When TaVGaC in P63mc is calculated with r²SCAN, the Ta 5d orbital occupancy per atom is 3.9, the band center ε_5d − E_F of occupied Ta states is -3.59 eV, the V 3d orbital occupancy per atom is 3.9, the band center ε_3d − E_F of occupied V states is -2.67 eV, the Ga 4s orbital occupancy per atom is 1.1 and the band center ε_4s − E_F of occupied Ga states is -6.69 eV.

We ran r2SCAN+rVV10 on Y₄Cu₃Bi₈ in P4̄m2, No. 115 and found that its imaginary part of the interband dielectric function at 0.5 eV is 56, its imaginary part of the interband dielectric function at 0.75 eV is 30, its imaginary part of the interband dielectric function at 1 eV is 23, its imaginary part of the interband dielectric function at 1.25 eV is 18, its imaginary part of the interband dielectric function at 1.5 eV is 15 and its imaginary part of the interband dielectric function at 2 eV is 17.